Calculations on SnMnAg₂Se₄ [Pmn2₁, #31] (at 300 K) with r2SCAN+rVV10 yield a median free path (heat carriers) of 5.3 nm, a median speed (heat carriers) of 1.2 km/s and a median lifetime (heat carriers) of 4.4 ps.
Calculations on CsNaS [P4/nmm] (at 300 K) with r2SCAN+rVV10 yield a median free path (heat carriers) of 24 nm, a median speed (heat carriers) of 1.7 km/s and a median lifetime (heat carriers) of 13 ps.
With DFT (r2SCAN), we obtain for TaBa₂N₃ [C2/c, #15] (at 300 K) a median free path (heat carriers) of 18 nm, a median speed (heat carriers) of 2.0 km/s and a median lifetime (heat carriers) of 9.1 ps.